calcium yttrium selenide (Ca3Y4Se8) (C2/m) by r2SCAN+rVV10 → energy above hull 21 meV/atom, cohesive energy 5.26 eV/atom, states at Fermi level 0.24 per eV per atom, unenhanced Sommerfeld coefficient 8.5 mJ/(mol K²), density 4.75 g/cm³
barium hafnium nitride (BaHf2N3) (Immm) by DFT-r2SCAN → energy above hull 40 meV/atom, cohesive energy 6.50 eV/atom, states at Fermi level 0.26 per eV per atom, unenhanced Sommerfeld coefficient 3.72 mJ/(mol K²), density 9.65 g/cm³, formation energy with spin-orbit coupling -1.647 eV/atom
Eu2PtN2 (I4/mmm) by DFT-r2SCAN → energy above hull 0.0 meV/atom, cohesive energy 5.00 eV/atom, states at Fermi level 0.75 per eV per atom, unenhanced Sommerfeld coefficient 8.80 mJ/(mol K²), density 10.69 g/cm³, formation energy with spin-orbit coupling -1.091 eV/atom
intermetallic LaRhBi3 (Pbcm) by r2SCAN+rVV10 → energy above hull 31 meV/atom, cohesive energy 4.17 eV/atom, states at Fermi level 0.48 per eV per atom, unenhanced Sommerfeld coefficient 5.65 mJ/(mol K²), density 10.64 g/cm³, formation energy with spin-orbit coupling -0.604 eV/atom